Simulation summary

Compound  Symmetry  Functional  Remark  Result
SnCdO2  Pmm2, no. 25  PBE+D3(BJ)  -  unit cell volume 264.5 Å³; number of atoms in the cell 16; volume per atom 16.53 Å³
ZrCuLa2S6  Fm-3m, no. 225  SevenNet-0 (machine-learned potential)  -  unit cell volume (Z = 4) 881.7 Å³
ZnAuAgGeTe4  I-4, no. 82  LDA  -  unit cell volume (16 atoms) 453.6 Å³
cristobalite-type germanium(IV) oxide  P41212, no. 92  r2SCAN+SOC  -  unit cell volume (12 atoms) 176.6 Å³
hcp copper  P63/mmc, no. 194  HSE06  -  unit cell volume 23.99 Å³; number of atoms in the cell 2
CdCaK2Sb2  P-4m2, no. 115  r2SCAN+rVV10  -  unit cell volume 204.1 Å³; number of formula units Z 1
Ti5Zr3N4  Imm2, no. 44  HSE06  -  unit cell volume 324.5 Å³; number of formula units Z 2
Cr2PdRbO8  P-3, no. 147  r2SCAN  -  unit cell volume 181.7 Å³; number of atoms in the cell 12; volume per atom 15.14 Å³
NiPt3GeSi3  Pm, no. 6  PBEsol  -  unit cell volume 115.7 Å³; number of atoms in the cell 8
ordered SnS0.5Se1.5  P21/m, no. 11  rev-vdW-DF2  -  unit cell volume 306.0 Å³; number of atoms in the cell 12
Ir2CaB2  Fddd, no. 70  SevenNet-0 (machine-learned potential)  -  unit cell volume (40 atoms) 596.4 Å³; volume per atom 14.91 Å³
FeSe  P4/nmm  rev-vdW-DF2  doubtful  unit cell volume (Z = 2) 72.58 Å³